First-principles data

According to r²SCAN, orthorhombic NiCo4Ru in Amm2 has a volume of the unit cell (Z = 2) of 135.2 Å³.

At the r²SCAN level, orthorhombic TaTi2B4 in Immm shows a unit cell volume (Z = 2) of 138.0 Å³.

At the PET-MAD-S 1.6+D3(BJ) (machine-learned potential) level, InGaAlAs3 in Pmm2 shows a volume of the unit cell of 290.8 Å³, a number of formula units Z of 2 and a volume per atom of 24.23 Å³.

At the HSE level, orthorhombic zinc tin phosphide in Pna21 shows a volume of the unit cell of 364.6 Å³ and a number of atoms in the cell of 16.

According to r2SCAN+rVV10, 2H-AgCoO2 in P63/mmc has a volume of the conventional unit cell (Z = 2) of 86.00 Å³.

According to MACE-MPA-0+D3(BJ) (machine-learned potential), monoclinic CuAsBr4 in C2/m has a cell volume of 317.5 Å³, a number of atoms in the cell of 12 and a volume per atom of 26.46 Å³.

According to GGA-PBEsol, tetragonal ZrHf5Si2O16 in I-4m2 has a unit cell volume of 492.8 Å³ and a number of formula units Z of 2.

At the r²SCAN level, orthorhombic InTi3O in Cmcm shows a cell volume V (20 atoms) of 297.4 Å³.

At the r²SCAN level, hexagonal thorium disilicide in P6/mmm shows a unit cell volume (3 atoms) of 61.26 Å³.

At the r²SCAN level, tetragonal Ti2CN in P4/mmm shows a cell volume (4 atoms) of 39.12 Å³.

At the GGA-PBEsol level, monoclinic ordered Cd0.8Zn0.2Se0.4S0.4Te0.2 in C2 shows a cell volume V (40 atoms) of 1065 Å³ and a volume per atom of 26.63 Å³.

At the r²SCAN level, orthorhombic SnCdLi2S4 in Pmn21 shows a cell volume (16 atoms) of 365.3 Å³ and a volume per atom of 22.83 Å³.